DFT results

Calculations on In3SnBi in P21/m with PBEsol yield a unit-cell volume (10 atoms) of 271.6 Å³. Calculations on LuCuCl4 (lutetium copper chloride) in I41/a with r2SCAN+rVV10 yield a unit-cell volume (24 atoms) of 503.5 Å³. Calculations on CaRu2C2 (calcium ruthenium carbide) in Fddd with OFR2 yield a unit-cell volume (Z = 8) of 536.1 Å³. With r2SCAN+D3(BJ), we obtain for BeO in F-43m a unit-cell volume of 55.27 Å³ and a number of formula units Z of 4. Calculations on the Al-Ni-Ag compound Al2NiAg3 in C2/m with r2SCAN+rVV10 yield a unit-cell volume of 183.0 Å³ and a number of formula units Z of 2. Calculations on GeCl2 in P212121 with rVV10 yield a unit-cell volume of 323.9 Å³ and a number of atoms in the cell of 12. Calculations on Hf2Zr2NbS10 in P3m1 with rev-vdW-DF2 yield a unit-cell volume of 324.0 Å³, a number of formula units Z of 1 and a volume per atom of 21.60 Å³. Calculations on the Sc-Zr-Ir compound Sc5ZrIr4 in P4/mmm with r2SCAN yield a unit-cell volume of 179.9 Å³ and a number of formula units Z of 1. With TM, we obtain for HgSb2 (mercury antimonide) in I4122 a unit-cell volume (Z = 4) of 369.4 Å³. With r2SCAN, we obtain for Cr3Ni2N in P4132 a unit-cell volume of 258.7 Å³ and a number of formula units Z of 4. With r2SCAN, we obtain for the La-Zr compound LaZr in Pm-3m a unit-cell volume of 56.76 Å³ and a number of formula units Z of 1. With r2SCAN, we obtain for LiMgTi2NbC2O3 in R3m a unit-cell volume (hexagonal axes, 30 atoms) of 300.3 Å³.